Computed values

Task: estimate the DFT-PBEsol result for rhombohedral Zn5SeTe4 (R3m).
Answer: cell volume (hexagonal axes) 804.8 Å³ and number of formula units Z 3

Task: estimate the DFT-HSE06 result for rhombohedral PbCd3Te4 (R3m).
Answer: unit cell volume (hexagonal axes) 914.7 Å³ and number of formula units Z 3

Q: What does DFT-r2SCAN give for monoclinic Na2In3Ge (Cm)?
A: The conventional cell volume (Z = 2) is 310.4 Å³.

Task: estimate the DFT-r2SCAN result for cubic K3W4O12 (Im-3m).
Answer: conventional cell volume (Z = 2) 471.4 Å³

Q: What does DFT-PBEsol give for antiperovskite Mn3PdN (remark: not the ground state)?
A: The conventional cell volume is 57.30 Å³ and the number of atoms in the cell is 5.

Q: What does r2SCAN+rVV10 give for orthorhombic NH4CuF3 (Fdd2)?
A: The conventional cell volume is 1233 Å³, the number of formula units Z is 16 and the volume per atom is 8.560 Å³.

Q: What does MS1 give for tetragonal RuCo2Al3 (P4/mmm)?
A: The unit cell volume (Z = 1) is 72.22 Å³ and the volume per atom is 12.04 Å³.

Task: estimate the PET-OMAD-S (machine-learned potential) result for MgHg2S3 (Cmc21).
Answer: unit cell volume 582.6 Å³, number of formula units Z 4 and volume per atom 24.28 Å³

Task: estimate the DFT-PBEsol result for monoclinic AlInGa4P4As2 (Cm).
Answer: volume of the unit cell (Z = 2) 522.4 Å³ and volume per atom 21.77 Å³

Q: What does DFT-PBEsol give for orthorhombic InGaTe2 (I222)?
A: The conventional cell volume is 456.3 Å³ and the number of formula units Z is 4.

Q: What does r2SCAN+D4 give for NH4P (P-1)?
A: The volume of the conventional unit cell is 128.2 Å³, the number of formula units Z is 2 and the volume per atom is 10.68 Å³.

Task: estimate the PBE+U result for cubic Na10EuPb12 (I-43m).
Answer: unit cell volume (46 atoms) 1558 Å³